compound, symmetry, case, theory, remark, result
Cs₂PbNp₃S₈, R3m, -, r2SCAN+rVV10, -, electron density-of-states effective mass 6.8 mₑ; effective density of states at the conduction band edge at 300 K 4.5e+20 cm^-3; energy separation to the next conduction band of the same spin 0.01 eV; hole mass 22 mₑ; valence band DOS mass 8.7 mₑ; effective density of states for holes at T = 300 K 6.4e+20 cm^-3
La₂Rh₄GaP₃, P4̄m2, -, r2SCAN meta-GGA, -, imaginary part of the interband dielectric function at 3 eV 13; imaginary part of the interband dielectric function at 5 eV 8.7
Zn₃Se₂S, Cc, "S vacancy defect, Δμ at the growth limit of lowest defect ΔHf", r2SCAN with HSE06 band edges, -, formation energy at the VBM for charge state +2 -0.59 eV; formation energy at the VBM for charge state +1 1.24 eV; formation energy at the VBM for charge state 0 2.15 eV; formation energy at the VBM for charge state -1 4.65 eV; formation energy at the VBM for charge state -2 6.92 eV
VGa, Cmcm, -, DFT-LDA, -, mean density of states in a window of roughly ±0.2 eV centred on EF 0.569 states/eV per atom; Fermi-surface average of vF 2.767 10⁵ m/s
LaCu₂P₂, P3̄m1, -, r2SCAN meta-GGA, -, ΔHf -0.80 eV/atom
CaNi₂Pd, R3̄m, -, r2SCAN meta-GGA, -, number of electrons in occupied 3d states per Ni atom 8.9; occupied Ni 3d band centre relative to EF -1.67 eV; number of electrons in occupied 4d states per Pd atom 9.5; occupied Pd 4d band centre relative to EF -3.19 eV
BiNS2F6, Cmmm, -, DFT-LDA, doubtful: it relaxed to a cell whose proportions differ from the given one's by over 8%, volume per atom 15.0 Å³ per atom
RbCON₄H, P1̄, "(011) surface plane, terminated by N over N and N", r2SCAN meta-GGA, -, mean in-plane tensile surface stress -0.3 N/m